Simulation summary

crystal  symmetry  method  remark  result
Ba5In2O2  C2/m, no. 12  r2SCAN+rVV10  -  cell volume (18 atoms) 613.6 Å³; volume per atom 34.09 Å³
SrAuS2  R-3m, no. 166  MACE-MPA-0 (machine-learned potential)  doubtful: the cell's symmetry or starting geometry may have kept it from a lower structure  cell volume V (hexagonal axes) 421.1 Å³; number of atoms in the cell 12
Pd14InBi  P4/mmm, no. 123  r²SCAN  -  conventional cell volume 251.4 Å³; number of atoms in the cell 16; volume per atom 15.71 Å³
Ag2Ni5  I4/mmm, no. 139  HSE  doubtful: the cell isn't fully relaxed  cell volume V 181.4 Å³; number of formula units Z 2; volume per atom 12.95 Å³
Zr2MnAu  P4/mmm  r²SCAN  -  conventional cell volume 77.40 Å³; number of formula units Z 1
BaCa2Cl6  C2/c, no. 15  r2SCAN+rVV10  -  volume of the unit cell 978.5 Å³; number of formula units Z 4
In2PSb  P-4m2, no. 115  PBE+D3(BJ)  -  volume of the unit cell (4 atoms) 121.4 Å³; volume per atom 30.35 Å³
Cu2MnSnSSe3  Cm, no. 8  r²SCAN  -  unit-cell volume 364.6 Å³; number of atoms in the cell 16
CaEu2Ag2  P4/mbm, no. 127  r²SCAN  -  cell volume 304.2 Å³; number of atoms in the cell 10
ZrIrB  P-62m, no. 189  r²SCAN  -  cell volume (Z = 3) 122.0 Å³
HfZrTiGeO8  I-4, no. 82  GGA-PBE  -  unit cell volume 259.3 Å³; number of formula units Z 2
Ta2V3Mo3  Immm  r²SCAN  -  cell volume V 244.3 Å³; number of formula units Z 2
CoNiAl2  P21, no. 4  MEAM (force field)  -  unit cell volume (8 atoms) 99.72 Å³
AgZnBS3  C2221, no. 20  r2SCANh  -  unit cell volume (24 atoms) 413.8 Å³
zinc-blende InSb  F-43m, no. 216  GGA-PBEsol  -  unit cell volume 274.2 Å³; number of formula units Z 4
Cs2RbGaF6  Fm-3m, no. 225  r²SCAN  -  unit-cell volume (40 atoms) 767.1 Å³